Computed values

Formula  Space group  Case  Theory  Cohesive energy E_coh [eV atom⁻¹]  experiment
cotunnite-type SnCl2  Pnma  at the r2SCAN+rVV10 geometry  RPA  3.00  cohesive energy 870.6 kJ/mol, or 3.008 eV per atom (enthalpy of atomisation at 298.15 K)
rutile NiF2  -  using the r2SCAN+U-optimized structure  RPA  4.03  cohesive energy 4.26 eV per atom (heats of formation)